Calculated properties

At the r²SCAN level, Fr2Li3I5 (C2/m) shows a unit-cell volume of 813.8 Å³ and a number of formula units Z of 2.
At the BEEF-vdW level, Al2GaCr (I4/mmm, #139) shows a volume of the unit cell (8 atoms) of 115.9 Å³.
According to LDA, NbTaO5 (Pmn21, #31) has a cell volume V (14 atoms) of 190.2 Å³.
According to PET-OMAD-S (machine-learned potential), B2 RuSi has a cell volume V of 24.61 Å³, a number of atoms in the cell of 2 and a volume per atom of 12.30 Å³.
According to r²SCAN, Ni2YB2C (I4/mmm, #139) has a unit cell volume (12 atoms) of 128.9 Å³ and a volume per atom of 10.74 Å³.
According to PBE, Mg6S4SeTe (P3m1, #156) has a conventional cell volume (12 atoms) of 311.1 Å³.
At the rev-vdW-DF2 level, ZrNbSn2Te7Se (Pm) shows a unit cell volume (Z = 1) of 365.9 Å³ and a volume per atom of 30.49 Å³.
According to r²SCAN, NbZrC2 (Fd-3m, #227) has a unit-cell volume of 773.1 Å³ and a number of formula units Z of 16.
According to MACE-MPA-0 (machine-learned potential), Sn2SeO3 (R-3m) has a volume of the conventional unit cell (hexagonal axes) of 634.9 Å³ and a number of atoms in the cell of 36.
At the r²SCAN level, InAuNi4 (F-43m, #216) shows a unit-cell volume of 314.2 Å³ and a number of formula units Z of 4.
At the r²SCAN level, Ta2GeB (P63/mmc) shows a cell volume of 117.4 Å³ and a number of atoms in the cell of 8.
According to r²SCAN, ScMnCoSbO6 (R3, #146) has a cell volume (hexagonal axes, 30 atoms) of 338.4 Å³.
At the PBEsol level, ZnBa4O5 (I4, #79) shows a volume of the conventional unit cell (Z = 2) of 374.9 Å³.
At the HSEsol level, InMnCu2 (Fm-3m, #225) shows a cell volume V (Z = 4) of 237.1 Å³.
At the Stillinger-Weber (force field) level, Hg4CdSe4Te (Imm2, #44) shows a volume of the unit cell (20 atoms) of 583.6 Å³ and a volume per atom of 29.18 Å³.
According to r²SCAN, KNbP2O8 (C2/m, #12) has a volume of the unit cell (Z = 2) of 360.2 Å³.